DFT results

1. Ho3Cu3Sb4 in I-43d, (310) surface: r²SCAN surface energy 1.10 J/m²
2. C14H14Cl2N4Zn in P2_1, chlorine vacancy defect (Vac_Cl), 2a site (0.08, 0.18, 0.37), in equilibrium with the host's decomposition products: r2SCAN+rVV10 with HSE06 band edges formation energy with Fermi level in mid gap 0.97 eV
3. Ag4Mg3 in I4/mmm: r²SCAN mean Bader basin volume (Mg) 7.4 Å³, mean Bader basin volume (Ag) 26.4 Å³
4. Co8HfNb3 in R3m: r²SCAN states at the Fermi level per eV per atom of its element (Hf 5d) 0.56, states at the Fermi level per eV per atom of its element (Nb 4d) 0.89, states at the Fermi level per eV per atom of its element (Co 3d) 0.55
5. ZnC2O4N4H6 in Pc: r2SCAN+rVV10 mean on site force constant (Zn) 173 N/m, mean on site force constant (C) 919 N/m, mean on site force constant (O) 411 N/m, mean on site force constant (N) 787 N/m, mean on site force constant (H) 266 N/m
6. B2NiO6Sr2 in C2/m: r2SCAN+U mean on site force constant (Sr) 124 N/m, mean on site force constant (Ni) 178 N/m, mean on site force constant (B) 608 N/m, mean on site force constant (O) 299 N/m
7. Co4(C2O4)(PO4)2·2H2O in P2_1/c: r2SCAN+U+rVV10 electron effective mass 13.00 electron masses
8. PdPt8Y3 in R3m: r²SCAN reflectance (450 nm) 59 %, reflectance (550 nm) 58 %, reflectance (633 nm) 58 %, reflectance (650 nm) 57 %
9. AgOZr3 in Pm-3m: r²SCAN unscreened plasma energy of free electrons 3.69 eV, lowest plasmon 15.36 eV, sunlight absorbed by an opaque piece 42 %, daylight through a 10 nm film 23 %, mean interband ε2 from 800 to 2500 nm 34
10. Al2B2Ga2P3Sb3 in C2: r²SCAN density 4.462 g/cm³, mean distance to the nearest neighbour 2.287 Å, lattice constant a 5.447 Å, lattice constant b 16.78 Å, lattice constant c 5.482 Å, β of the conventional cell 90.23 °
11. BaGe2O7Ti in C2, hole-type charge carriers: HSE06+SOC highest power factor over relaxation time (300 K) 11 ×10¹⁰ W/(m K² s), highest power factor over relaxation time (600 K) 23 ×10¹⁰ W/(m K² s), highest power factor over relaxation time (900 K) 26 ×10¹⁰ W/(m K² s)
12. Co2CrIr in Cmcm: r²SCAN reflectance (450 nm) 69 %, reflectance (550 nm) 68 %, reflectance (633 nm) 67 %, reflectance (650 nm) 67 %
13. Ba2CaF6 in Immm, oxygen-for-fluorine substitution (O_F), Wyckoff 8l, (x, y, z) = (0, 0.23, 0.15), allowed chemical potentials minimizing the defect's ΔHf: r2SCAN with HSE06 band edges formation energy with Fermi level in mid gap 1.31 eV
14. LiSrP3O9 in P-1: r²SCAN energy above hull 0.0 meV/atom, cohesive energy 5.43 eV/atom, density 3.14 g/cm³
15. ordered CuGa0.5Al0.5Te2 in I-4, gallium vacancy defect (Vac_Ga), in the growth limit that most favours this defect: r2SCAN+rVV10 with HSE06 band edges (remark: further charges may be stable) formation energy with Fermi level at valence band top (charge 0) 2.16 eV, formation energy with Fermi level at valence band top (charge -1) 2.25 eV, formation energy with Fermi level at valence band top (charge -2) 2.63 eV, formation energy with Fermi level at valence band top (charge -3) 3.37 eV
16. sinoite (N2OSi2), vacancy-oxygen pair (Vac_Si–O_N): HSE (remark: O_N–v_Si(-3) may not be converged; O_N–v_Si can rearrange into a lower defect) transition level above valence band (-2/-3) 3.37 eV, transition level below conduction band (-2/-3) 3.24 eV